DFT results

WC predicts that HfTaVSi$_6$ [P2, #3] has a density of states within about 0.2 eV of the Fermi level of 0.267 states/eV per atom.

r²SCAN gives Ag$_3$Cu$_2$NiIn$_2$ [R3m, #160] (external pressure of 5 GPa) a density of states within about 0.2 eV of the Fermi level of 0.278 states/eV per atom.

rMS-RPBEl predicts that a MgRuAs(10$\bar{1}$0) slab [P$\bar{6}$2m, #189] (5.8 Å thick film) has a density of states within about 0.2 eV of the Fermi level of 0.702 states/eV per atom.

LDA predicts that Hf$_2$GaAl [Fm$\bar{3}$m, #225] has a density of states within about 0.2 eV of the Fermi level of 1.054 states/eV per atom and a mean Fermi velocity of 4.298 10⁵ m/s.

HSE06 predicts that In$_4$N$_2$PAs [Pm, #6] (strained +6.75% in shear between [010] and [001]) has a density of states within about 0.2 eV of the Fermi level of 0.085 states/eV per atom, an energy relative to the unstrained cell of 9.638 meV/atom and a shear stress of 2.321 GPa.

r²SCAN predicts that a TiNiAl$_2$(110) slab [P4/mmm, #123] (4.0 Å thick film) has a density of states within about 0.2 eV of the Fermi level of 0.402 states/eV per atom, a spin polarisation near the Fermi level of -13.27 % and a largest spin moment on one atom of 0.752 μB.

OFR2 predicts that TiCo$_4$Pt [F$\bar{4}$3m, #216] (-0.5% (111) biaxial strain) (remark: doubtful) has a density of states within about 0.2 eV of the Fermi level of 1.362 states/eV per atom, a spin polarisation near the Fermi level of -71.96 % and a largest spin moment on one atom of 1.531 μB.

HSE06 gives the (110) surface of LaYRhCu [F-43m] (7.4 Å film) (remark: doubtful) a density of states within about 0.2 eV of the Fermi level of 0.644 states/eV per atom.